DFT results

r²SCAN gives TbNiZn (space group P-62m) an intensity reflection coefficient at 450 nm of 57 %, an intensity reflection coefficient at 550 nm of 53 %, an intensity reflection coefficient at 633 nm of 57 % and an intensity reflection coefficient at 650 nm of 57 %. r²SCAN gives LuY3S4 (space group C2/m) an intensity reflection coefficient at 450 nm of 45 %, an intensity reflection coefficient at 550 nm of 79 %, an intensity reflection coefficient at 633 nm of 87 % and an intensity reflection coefficient at 650 nm of 88 %. r²SCAN predicts that PdCu4Ge (space group C2/m) has an intensity reflection coefficient at 450 nm of 54 %, an intensity reflection coefficient at 550 nm of 59 %, an intensity reflection coefficient at 633 nm of 66 % and an intensity reflection coefficient at 650 nm of 68 %. r²SCAN predicts that Mg2Rh5AgB2 (space group P4/mbm) has an intensity reflection coefficient at 450 nm of 49 %, an intensity reflection coefficient at 550 nm of 55 %, an intensity reflection coefficient at 633 nm of 58 % and an intensity reflection coefficient at 650 nm of 59 %. r²SCAN predicts that Rh3Zn5 (space group Cmmm) has an intensity reflection coefficient at 450 nm of 51 %, an intensity reflection coefficient at 550 nm of 57 %, an intensity reflection coefficient at 633 nm of 58 % and an intensity reflection coefficient at 650 nm of 58 %. r²SCAN gives Ba2Zn3Ga4Al (space group P-4m2) an intensity reflection coefficient at 450 nm of 56 %, an intensity reflection coefficient at 550 nm of 53 %, an intensity reflection coefficient at 633 nm of 53 % and an intensity reflection coefficient at 650 nm of 53 %. r²SCAN predicts that Y2MgZrN (space group P4/mmm) has an intensity reflection coefficient at 450 nm of 49 %, an intensity reflection coefficient at 550 nm of 46 %, an intensity reflection coefficient at 633 nm of 43 % and an intensity reflection coefficient at 650 nm of 44 %. r²SCAN predicts that Ba4Bi3O10 (space group I4/mmm) has an intensity reflection coefficient at 450 nm of 14 %, an intensity reflection coefficient at 550 nm of 7 %, an intensity reflection coefficient at 633 nm of 2 % and an intensity reflection coefficient at 650 nm of 1 %. r²SCAN predicts that YNi2Al (space group Pmma) has an intensity reflection coefficient at 450 nm of 54 %, an intensity reflection coefficient at 550 nm of 56 %, an intensity reflection coefficient at 633 nm of 60 % and an intensity reflection coefficient at 650 nm of 62 %. r²SCAN gives Ta4NiPt (space group P4/mcc) an intensity reflection coefficient at 450 nm of 53 %, an intensity reflection coefficient at 550 nm of 54 %, an intensity reflection coefficient at 633 nm of 57 % and an intensity reflection coefficient at 650 nm of 57 %. r²SCAN predicts that LaMgCu2Zn (space group I-4m2) has an intensity reflection coefficient at 450 nm of 52 %, an intensity reflection coefficient at 550 nm of 66 %, an intensity reflection coefficient at 633 nm of 61 % and an intensity reflection coefficient at 650 nm of 61 %. r²SCAN gives BaMg4Ag2Au (space group R-3m) an intensity reflection coefficient at 450 nm of 71 %, an intensity reflection coefficient at 550 nm of 70 %, an intensity reflection coefficient at 633 nm of 72 % and an intensity reflection coefficient at 650 nm of 71 %. r²SCAN gives VMoCo6 (space group P4/mmm) an intensity reflection coefficient at 450 nm of 67 %, an intensity reflection coefficient at 550 nm of 69 %, an intensity reflection coefficient at 633 nm of 69 % and an intensity reflection coefficient at 650 nm of 69 %. r²SCAN gives Pd5Ga3 (space group Pbam) an intensity reflection coefficient at 450 nm of 52 %, an intensity reflection coefficient at 550 nm of 59 %, an intensity reflection coefficient at 633 nm of 61 % and an intensity reflection coefficient at 650 nm of 62 %. r²SCAN predicts that YPtAl6 (space group P4/mmm) has an intensity reflection coefficient at 450 nm of 57 %, an intensity reflection coefficient at 550 nm of 57 %, an intensity reflection coefficient at 633 nm of 58 % and an intensity reflection coefficient at 650 nm of 58 %. r²SCAN predicts that Mg4Cu (space group I4/m) has an intensity reflection coefficient at 450 nm of 88 %, an intensity reflection coefficient at 550 nm of 87 %, an intensity reflection coefficient at 633 nm of 86 % and an intensity reflection coefficient at 650 nm of 86 %. r²SCAN+rVV10 predicts that Ba6SeS3Br2 (space group C2/m) has an intensity reflection coefficient at 450 nm of 8 %, an intensity reflection coefficient at 550 nm of 4 %, an intensity reflection coefficient at 633 nm of 1 % and an intensity reflection coefficient at 650 nm of 1 %. r²SCAN gives GeP4 (space group P21/c) an intensity reflection coefficient at 450 nm of 46 %, an intensity reflection coefficient at 550 nm of 49 %, an intensity reflection coefficient at 633 nm of 50 % and an intensity reflection coefficient at 650 nm of 49 %. r²SCAN gives La2NiS (space group Cmcm) an intensity reflection coefficient at 450 nm of 41 %, an intensity reflection coefficient at 550 nm of 48 %, an intensity reflection coefficient at 633 nm of 54 % and an intensity reflection coefficient at 650 nm of 55 %. r²SCAN gives Ta4CoP (space group P4/mcc) an intensity reflection coefficient at 450 nm of 57 %, an intensity reflection coefficient at 550 nm of 56 %, an intensity reflection coefficient at 633 nm of 56 % and an intensity reflection coefficient at 650 nm of 56 %. r²SCAN+rVV10 gives NiSe (nickel monoselenide) (space group R-3m) an intensity reflection coefficient at 450 nm of 49 %, an intensity reflection coefficient at 550 nm of 65 %, an intensity reflection coefficient at 633 nm of 65 % and an intensity reflection coefficient at 650 nm of 64 %. r²SCAN predicts that La4RhPtAu2 (space group P2/m) has an intensity reflection coefficient at 450 nm of 39 %, an intensity reflection coefficient at 550 nm of 63 %, an intensity reflection coefficient at 633 nm of 76 % and an intensity reflection coefficient at 650 nm of 76 %. r²SCAN gives C40 tantalum disilicide (space group P6422) an intensity reflection coefficient at 450 nm of 54 %, an intensity reflection coefficient at 550 nm of 51 %, an intensity reflection coefficient at 633 nm of 46 % and an intensity reflection coefficient at 650 nm of 46 %. r²SCAN predicts that SrNi2In5 (space group Immm) has an intensity reflection coefficient at 450 nm of 57 %, an intensity reflection coefficient at 550 nm of 52 %, an intensity reflection coefficient at 633 nm of 57 % and an intensity reflection coefficient at 650 nm of 58 %. r²SCAN gives TiP-type HfAs (space group P63/mmc) an intensity reflection coefficient at 450 nm of 38 %, an intensity reflection coefficient at 550 nm of 50 %, an intensity reflection coefficient at 633 nm of 53 % and an intensity reflection coefficient at 650 nm of 54 %. r²SCAN predicts that CeMnH5 (space group Cmcm) has an intensity reflection coefficient at 450 nm of 27 %, an intensity reflection coefficient at 550 nm of 25 %, an intensity reflection coefficient at 633 nm of 21 % and an intensity reflection coefficient at 650 nm of 21 %. r²SCAN gives Sc4IrPd3 (space group P4/mmm) an intensity reflection coefficient at 450 nm of 26 %, an intensity reflection coefficient at 550 nm of 43 %, an intensity reflection coefficient at 633 nm of 53 % and an intensity reflection coefficient at 650 nm of 56 %. r²SCAN predicts that LaIrIn (space group C2/m) has an intensity reflection coefficient at 450 nm of 48 %, an intensity reflection coefficient at 550 nm of 50 %, an intensity reflection coefficient at 633 nm of 49 % and an intensity reflection coefficient at 650 nm of 50 %. r²SCAN+rVV10 predicts that Y8C3O (space group R-3m) has an intensity reflection coefficient at 450 nm of 29 %, an intensity reflection coefficient at 550 nm of 31 %, an intensity reflection coefficient at 633 nm of 38 % and an intensity reflection coefficient at 650 nm of 40 %. r²SCAN gives CaYNi4Si4 (space group P4/mmm) an intensity reflection coefficient at 450 nm of 38 %, an intensity reflection coefficient at 550 nm of 39 %, an intensity reflection coefficient at 633 nm of 52 % and an intensity reflection coefficient at 650 nm of 54 %. r²SCAN predicts that Mo2RhPt (space group Pmm2) has an intensity reflection coefficient at 450 nm of 64 %, an intensity reflection coefficient at 550 nm of 60 %, an intensity reflection coefficient at 633 nm of 59 % and an intensity reflection coefficient at 650 nm of 59 %. r²SCAN predicts that ZnAl5 (space group Cm) has an intensity reflection coefficient at 450 nm of 94 %, an intensity reflection coefficient at 550 nm of 93 %, an intensity reflection coefficient at 633 nm of 93 % and an intensity reflection coefficient at 650 nm of 93 %.